According to r2SCAN+rVV10, CsGaSe2-mC64 has an energy above hull of 0.0 meV/atom, a cohesive energy of 3.49 eV/atom and a density of 4.75 g/cm³.
According to r2SCAN, Ba5Ga2Bi in I4/mcm has a shear modulus of 13 GPa and a Young's modulus of 33 GPa.
At the r2SCAN+rVV10 level, CaGa2Te4 in Cccm, No. 66 (evaluated at temperature T = 600 K) shows a frequency below which heat is carried in 100 nm grains (50%) of 38 cm-1 and a frequency below which heat is carried in 100 nm grains (90%) of 100 cm-1.
According to r2SCAN+rVV10, Ag2Br2Cl in C2/m (remark: metallic, and in good metals electrons carry most of the heat) has a bulk over shear modulus of 2.82, a longitudinal sound speed of 2.86 km/s, a transverse sound speed of 1.40 km/s, a mean sound speed of 1.57 km/s, a Debye temperature of 160 K and a minimum lattice thermal conductivity of 0.37 W/(m K).
At the r2SCAN+D4 level, Ag3Hf in P4/nmm, No. 129 shows a magnetic moment of 0.00 μB per atom.
At the r2SCAN+U level, CuF7Na2Ni in Imma, No. 74 shows an energy above hull of 0.0 meV/atom and a density of 3.78 g/cm³.
At the r2SCAN shifted to the HSE06 gap level, Na2Cu(SO4)2·6H2O in P21/c shows an onset of direct absorption at 1 per μm of 5.95 eV, a calculated onset above band gap of 1.23 eV, an onset of direct absorption at 10 per μm of 7.60 eV, a direct absorption at 589 nm of 0.00 per μm and an efficiency of an ideal solar cell 0.5 μm thick by direct absorption of 0.0 %.
According to r2SCAN, CuGa6Y in P4/mmm, No. 123 has a states at the Fermi level of 0.17 per eV per atom.
At the PBEsol level, Cu3In2Zr2 in R-3m, No. 166 shows a lowest optical phonon at the zone centre (negative if imaginary) of 33.80 cm⁻¹.
According to r2SCAN+rVV10 with HSE06 band edges, the hexagonal AlN(10-10)/cubic Ag2O(100) heterointerface has a valence offset (film less substrate) of -0.386 eV and a conduction offset (film less substrate) of 4.23 eV.
According to HSEsol, CaBeNH in P3m1 has a calculated smallest direct gap of 3.591 eV and a hole mass (harmonic mean over directions) of 0.436 m_e.
At the HSE06 level, Al3O10Si2Y in Pnn2, No. 34 shows a calculated band gap of 6.42 eV.
At the r2SCAN level, Hf3Zn in Pm-3m, No. 221 shows a calculated band gap of 0.00 eV.
At the G₀W₀@PBE level, monoclinic As2Zn (r²SCAN-relaxed geometry) shows a calculated least direct gap of 0.80 eV. In experiments on it, the band gap is 0.92 eV.
At the r2SCAN level, AsBiO5Pb in C2/m, No. 12 shows an energy above hull of 14 meV/atom, a cohesive energy of 4.19 eV/atom, a density of 7.87 g/cm³ and a formation energy with spin-orbit coupling of -1.315 eV/atom.
At the GFN1-xTB (tight binding) level, 4H-CSi (-3.6% biaxial strain parallel to (0001), zero out-of-plane strain) shows a calculated band gap of 2.23 eV. As measured, unstrained CSi (4H, P63mc) has a band gap of 3.23 eV (approximate).
According to r2SCAN, Al3Sc in R-3m, No. 166 has a resistivity from phonons at 300 K (in the basal plane) of 13.63 μΩ cm, a resistivity from phonons at 300 K (along c) of 16.12 μΩ cm, an electron-phonon coupling constant λ of 0.221 and an electrons' mean free path at 300 K of 14.58 nm.
At the r2SCAN+SOC level, NaPPdS4 in I4/mcm, No. 140 (remark: The undoped crystal's own electrons and holes change the coefficient by 10 μV/K or more up to 10¹⁸ per cm³ at 900 K, and the second set's often at heavier doping and lower temperature too. Those values hang on the gap, and on giving electrons and holes the same relaxation time. r2SCAN usually makes a gap too narrow. HSE06 gives these bands a gap of 2.25 eV) shows a undoped conductivity over relaxation time (900 K) of 0.0027 ×10¹⁸ per Ω m s.
At the HSE06 level, Zn on Al's site next to a vacancy of Al in wurtzite AlN in P63mc (remark: Zn_Al–v_Al can rearrange into a lower defect; v_Al can rearrange into a lower defect) shows a binding energy (positive if they attract) (Fermi level at mid-gap) of -0.64 eV and a binding energy (positive if they attract) (between neutral defects) of 0.67 eV.
According to r2SCAN+SOC, PbFCl-type OSZr has a undoped Seebeck coefficient (a, 600 K) of -226 μV/K, a undoped Seebeck coefficient (a, 900 K) of -162 μV/K, a undoped Seebeck coefficient (c, 600 K) of -161 μV/K and a undoped Seebeck coefficient (c, 900 K) of -130 μV/K.
At the r2SCAN+rVV10 level, I2OSr2 in Ibam, No. 72 shows an energy above hull of 0.0 meV/atom, a cohesive energy of 4.35 eV/atom, a density of 4.73 g/cm³ and a formation energy with spin-orbit coupling of -2.415 eV/atom.
According to r2SCAN, GdPt2Si2 in P4/nmm, No. 129 has a largest spin moment within a sphere of 7.09 μB.
At the r2SCAN level, Nb2W3 in I4/mmm, No. 139 shows a formation energy of -0.05 eV per atom.
According to HISS+SOC, Pb4S2SeTe in P4mm, No. 99 ([100] axis strained uniaxially by +3%) (remark: doubtful: the gap is so narrow that the bands may be crossed or inverted) has a calculated smallest direct gap of 0.521 eV.
According to r2SCAN0, NaCl-type SeYb has a calculated least direct gap of 2.28 eV.
At the r2SCAN level, N2WY in Pnma, No. 62 shows a states at the Fermi level of 0.057 per eV per atom.
According to r2SCAN+rVV10, C17H11LaO11 in P-1 has an electron mass within layers of 14 m_e, an electron density of states mass of 8.2 m_e, an effective density of conduction states at 300 K of 5.9e+20 per cm³, a distance to the next conduction band of 0.01 eV, a hole mass of 14 m_e and a hole mass within layers of 12 m_e.
According to r2SCAN+SOC, Co2MgNi2Y in Imm2, No. 44 has an orbital moments (spins along a, Co) of 0.084 μB, an orbital moments (spins along a, Ni) of 0.037 μB, an orbital moments (spins along c, Co) of 0.069 μB and an orbital moments (spins along c, Ni) of 0.022 μB.
According to r2SCAN, CHf4N3 in Pm-3m, No. 221 has a mean interband ε2 from 800 to 2500 nm of 16.
According to r2SCAN, Pd5Zn in R32, No. 155 has a mean interband ε2 from 800 to 2500 nm of 43.
According to r2SCAN with HSE06 band edges, P-site O (OP) in BeMgP4Sn2 in I-4, No. 82 has a transition level above valence band (+1/0) of 0.53 eV, a transition level below conduction band (+1/0) of 1.35 eV, a transition level above valence band (0/-1) of 0.88 eV and a transition level below conduction band (0/-1) of 1.00 eV.
According to r2SCAN, Ca2N2Rh in I4/mmm, No. 139 has a field gradient Vzz (N) of -4.67 ×10²¹ V/m², a field gradient's asymmetry (N) of 0.00, a quadrupole coupling size (N) of 2.31 MHz and a highest NQR line (N) of 1.73 MHz.